## K2Hf(AsO4)2 [P-3]
r²SCAN results
VB1–VB2 splitting: 0.00 eV

## Ca3AlP3 [P-1]
r2SCAN+rVV10 results
VB1–VB2 splitting: 0.12 eV

## ordered TlHg0.5Zn0.5Cl3 [C2/m]
r2SCAN+rVV10 results
VB1–VB2 splitting: 0.12 eV

## Be2 Ge1 Ho2 O7 [P-421m]
r²SCAN results
VB1–VB2 splitting: 0.00 eV

## Ba1 Cl4 H2 [Fddd]
r2SCAN+rVV10 results
VB1–VB2 splitting: 0.03 eV

## H6 In1 Na1 Rb2 [Fm-3m]
r²SCAN results
VB1–VB2 splitting: 1.24 eV

## Bi3 In1 Mo2 O12 [C2/c]
r²SCAN results
VB1–VB2 splitting: 0.00 eV

## K2CeUO6 [Fm-3m]
r²SCAN results
VB1–VB2 splitting: 0.00 eV

## Ga1 Li1 Mo2 O8 [P-1]
r²SCAN results
VB1–VB2 splitting: 0.05 eV